Computed values

ordered Ga1.5Al0.5O3 (space group R-3), Si_{Ga}, multiplicity 6, Wyckoff letter c, fractional position 0, 0, 0.07; r2SCAN with HSE06 band edges; (1+/0) CTL above the VBM: 5.25 eV; (1+/0) CTL below the CBM: 0.02 eV
CsCdP3O9 (space group Pnma), Cs_{Cd}; DFT-HSE06 (remark: further charges may be stable); (0/1-) CTL above the VBM: 0.67 eV; (0/1-) CTL below the CBM: 5.76 eV